formula; symmetry; method; result
LaAg5; P6/mmm, hexagonal; DFT (r2SCAN); resistivity times mean free path along worst axis 22.4 ×10⁻¹⁶ Ω m²
TiTaZn2; P4/mmm, tetragonal; DFT (r2SCAN); "resistivity times mean free path along worst axis 21.9 ×10⁻¹⁶ Ω m²; spin polarisation of current 1 %"
ZnGa3Al3; P6_3/m, hexagonal; DFT (r2SCAN); resistivity times mean free path along worst axis 6.66 ×10⁻¹⁶ Ω m²
Pd6Ag5Sn; P2/m, monoclinic; DFT (r2SCAN); resistivity times mean free path along worst axis 19.0 ×10⁻¹⁶ Ω m²
ZrNiAl3; P2_1/m, monoclinic; DFT (r2SCAN); resistivity times mean free path along worst axis 33.2 ×10⁻¹⁶ Ω m²
Ba8IrAgAu2; P2/m; DFT (r2SCAN); resistivity times mean free path along worst axis 53.7 ×10⁻¹⁶ Ω m²
BaAg2Al; R-3m, rhombohedral; DFT (r2SCAN); resistivity times mean free path along worst axis 69.2 ×10⁻¹⁶ Ω m²
Y2CoSi3; Fmmm, orthorhombic; DFT (r2SCAN); resistivity times mean free path along worst axis 47.4 ×10⁻¹⁶ Ω m²